r2SCAN meta-GGA predicts that Sn3Ge (space group Pmc21) has an energy of formation of 0.04 eV per atom.